{"formula": "tetragonal NaLi3Au2In2", "sg": "P-4m2", "xc": "DFT (r2SCAN)", "minimum plasma energy over polarizations [eV]": 6.49, "solar-weighted absorptance of a planar surface [%]": 21, "negative of the ratio of the real to the imaginary part of the permittivity at 633 nm": 3.60, "reflectivity R(λ = 633 nm) [%]": 87, "light transmittance τ_v of a layer of thickness 10 nm under daylight illumination [%]": 63}
{"formula": "wurtzite beryllia", "xc": "DFT (PBEsol)", "harmonic average of the effective mass of holes over crystal directions [m_0]": 1.044, "Hill shear modulus [GPa]": 155.8, "Hill-averaged Young's modulus [GPa]": 378.1, "stiffness matrix element C11 [GPa]": 440.8, "stiffness matrix element C12 [GPa]": 127.2, "observed": "shear modulus = 143 GPa (ceramic, not fully dense, 2.84 g/cm3, ultrasonic velocity), Young's modulus = 310 GPa (wurtzite, ceramic, 298 K), C11 = 470 GPa (bromellite, 298 K), C12 = 126.5 GPa (bromellite, single crystal)"}
{"formula": "rhombohedral PrMgPdZn3", "sg": "R3m", "xc": "DFT (PBEsol)", "full-QHA α_V/3 at room temperature (PBEsol) [ppm/°C]": 19.8, "fraction of the positive thermal expansion canceled by negative-Grüneisen modes at room temperature (PBEsol) [%]": 0.0, "PBEsol thermal expansion mismatch with 21 × 10⁻⁶/K (average linear coefficient at room temperature) [ppm/°C]": 3.2}
{"formula": "K3Sb", "sg": "P63/mmc", "xc": "HSE06@PBE", "theoretical direct gap E_g,dir [eV]": 0.980, "observed": "band gap = 1.1 eV (α)"}
{"formula": "rhombohedral ordered Sc0.5In0.5N", "sg": "R-3m", "xc": "PW91", "remark": "doubtful: it includes the strain energy of another functional's geometry", "enthalpy of formation [eV atom⁻¹]": -1.03}
{"formula": "triclinic Lu2HfO5", "sg": "P-1", "xc": "DFT (r2SCAN)", "V/N [Å3/atom]": 12.8}
{"formula": "trigonal TaAl", "sg": "P-3m1", "xc": "EAM (force field)", "wavenumber of the lowest-lying optical phonon at the Brillouin zone centre (negative if imaginary) [cm-1]": -37.17}
{"formula": "orthorhombic iron(III) oxybromide (FeOBr)", "sg": "Pmmn", "xc": "DFT (r2SCAN)", "theoretical E_g^dir [eV]": 1.35}